Computed values

PBE0 run on α-Li3N finished: unit-cell volume (4 atoms) = 43.00 Å³, volume per atom = 10.75 Å³
DFT-HSE06 run on CsHgSeF (C2/m, No. 12) finished: unit-cell volume (16 atoms) = 585.0 Å³, volume per atom = 36.56 Å³
PET-OMAD-S (machine-learned potential) run on Ti2TaNbCu8 (C2/m) finished: unit-cell volume = 312.9 Å³, number of formula units Z = 2
DFT (LDA) run on AgInO2 (Pmma, No. 51) finished: unit-cell volume (Z = 2) = 116.7 Å³, volume per atom = 14.59 Å³
DFT-HSE06 run on ordered In0.5Al0.5As (P3m1, No. 156) finished: unit-cell volume (4 atoms) = 102.1 Å³
DFT-r2SCAN run on Sc8Ge3PTe4 (R-3m, No. 166) finished: unit-cell volume (hexagonal axes, 48 atoms) = 1104 Å³
r2SCAN+rVV10 run on Re3MoSe2Te6 (P3m1, No. 156) finished: unit-cell volume = 294.6 Å³, number of formula units Z = 1
r2SCAN+rVV10 run on Cs2TiGe3O9 (P6_3/m, No. 176) finished: unit-cell volume (Z = 2) = 462.6 Å³, volume per atom = 15.42 Å³
DFT-r2SCAN run on PdAg2Zn2 (R-3m, No. 166) finished: unit-cell volume (hexagonal axes) = 229.8 Å³, number of atoms in the cell = 15
r2SCAN+rVV10 run on Rb2PtI4Cl2 (I4/mmm) finished: unit-cell volume (18 atoms) = 631.3 Å³, volume per atom = 35.07 Å³
MACE-MPA-0 (machine-learned potential) run on Ni5AuAg2 (Fmm2) finished: unit-cell volume (32 atoms) = 433.9 Å³, volume per atom = 13.56 Å³
DFT-r2SCAN run on Mn4Pt4B (P4/mmm, No. 123) finished: unit-cell volume = 125.3 Å³, number of atoms in the cell = 9
DFT-r2SCAN run on MoNi5Be4 (P4/mmm, No. 123) finished: unit-cell volume = 95.00 Å³, number of formula units Z = 1, volume per atom = 9.500 Å³
MACE-MPA-0 (machine-learned potential) run on ordered PbS0.5Se0.5 (P4/mmm, No. 123) finished: unit-cell volume (4 atoms) = 115.3 Å³, volume per atom = 28.83 Å³
DFT-PBEsol run on Ni3OsAl4 (Im-3m, No. 229) finished: unit-cell volume (16 atoms) = 196.2 Å³
DFT-PBEsol run on IrTl2AsO8 (Cmmm, No. 65) finished: unit-cell volume (Z = 2) = 298.4 Å³, volume per atom = 12.43 Å³
DFT-r2SCAN run on CaCu2P4 (Fddd, No. 70) finished: unit-cell volume (Z = 8) = 979.4 Å³
DFT-r2SCAN run on Ca2ZrPt4Ge3 (P-4m2, No. 115) finished: unit-cell volume (10 atoms) = 192.4 Å³, volume per atom = 19.24 Å³
DFT-PBE run on NdCrB4 (Pbam) finished: unit-cell volume = 250.3 Å³, number of atoms in the cell = 24, volume per atom = 10.43 Å³
DFT-PBEsol run on ordered CaS0.5Te0.5 (R-3m, No. 166) finished: unit-cell volume (hexagonal axes, 12 atoms) = 317.6 Å³
DFT-r2SCAN run on AgMn2Te4 (Fd-3m, No. 227) finished: unit-cell volume (Z = 8) = 1558 Å³
DFT-r2SCAN run on BaPt (P6_3/mmc, No. 194) finished: unit-cell volume = 122.1 Å³, number of atoms in the cell = 4, volume per atom = 30.52 Å³
DFT-r2SCAN run on Mn3Ni2 (P4/mmm, No. 123) finished: unit-cell volume (10 atoms) = 128.8 Å³
r2SCAN+rVV10 run on 3C-Ag finished: unit-cell volume = 67.73 Å³, number of atoms in the cell = 4